DFT results

With HSE06, we obtain for CuFeO(AsO4) (C2/c) a magnetic moment of 0.00 μB/formula unit. Calculations on MoTlCl6 (Fm-3m) with LDA (remark: another spin order may be lower) yield a net moment of 0.98 μB/formula unit. Calculations on BaRu$_{2}$Ge$_{2}$ (Fddd) with PBE yield a total magnetic moment of 0.00 μB/formula unit. With r2SCANh, we obtain for Cu$_{4}$CoSnSiS$_{7}$ (P1) (remark: not the ground state) a M$_{tot}$ per f.u. of 3.00 Bohr magnetons. With r2SCAN, we obtain for FeCo3 (Pm-3m) a net magnetic moment of 8.2 μB/formula unit. Calculations on ThTi2N4 (Pnma) with r2SCAN yield a M$_{tot}$ per f.u. of 0.00 Bohr magnetons. Calculations on InMnI$_{3}$ (C2/m) with HSE12 (remark: not the ground state) yield a magnetic moment of 5.0 μB per formula unit. With r2SCAN+rVV10, we obtain for TbAlS$_{3}$ (R3m) (remark: 4f moments left out) a M$_{tot}$ per f.u. of 0.00 Bohr magnetons. With TM, we obtain for IrNi6Cu5 (Immm) (remark: another spin order may be lower) a total spin moment of 2.07 μB per formula unit. Calculations on Cu$_{2}$Au$_{2}$Sn$_{5}$ (R3m) with r2SCAN+rVV10 yield a net moment of 0.00 μB/formula unit. With r2SCAN, we obtain for YAlGeO5 (Pbam) a total spin moment of 0.00 μB/formula unit. With PBE, we obtain for Sc$_{4}$Ni$_{7}$Si$_{6}$ (Im$\bar{3}$m) a total spin moment of 0.00 μB/formula unit. Calculations on LiVMo$_{2}$O$_{8}$ (C2/c) with PBE+U (remark: another spin order may be lower) yield a magnetic moment of 2.00 μB/formula unit. With HSE06+D3, we obtain for KTaTe$_{2}$ (P$\bar{6}$m2) a M$_{tot}$ per f.u. of 0.00 Bohr magnetons. With PBEsol, we obtain for MnFe3 (I4/mmm) (remark: doubtful) a magnetic moment of 0.43 μB/formula unit. With PBE, we obtain for Cs$_{2}$Fe$_{2}$Cl$_{3}$I$_{3}$ (Cm) (remark: another spin order may be lower) a total spin moment per formula unit of 8.0 μB. Calculations on Rh$_{3}$Ga$_{5}$Ge$_{2}$ (I$\bar{4}$3m) with r2SCAN yield a total spin moment of 0.00 μB per formula unit. Calculations on Zn$_{2}$NCl (Pna2$_{1}$) with r2SCAN yield a total spin moment per formula unit of 0.00 μB. With r2SCAN, we obtain for Sc$_{2}$Cr$_{4}$Si$_{5}$ (Ibam) a total magnetic moment of 0.00 μB per formula unit. Calculations on cubic spinel cadmium chromite with PBE+D3 (remark: in its own antiferromagnetic order) yield a magnetic moment per formula unit of 0.00 μB. Calculations on K$_{2}$Mn$_{3}$S$_{4}$ (Ibam) with r2SCAN+rVV10 yield a magnetic moment of 0.00 μB per formula unit. With rVV10, we obtain for ZrFeH (Pmma) (remark: another spin order may be lower) a total spin moment per formula unit of 0.98 μB. With r2SCAN, we obtain for divanadium phosphide (V$_{2}$P) (Amm2) a net moment of 0.00 μB/formula unit. With r2SCAN+rVV10, we obtain for Rb$_{2}$CuPd$_{2}$S$_{4}$ (Cmcm) (remark: the magnetic order is undecided) a total magnetic moment of 0.00 μB per formula unit.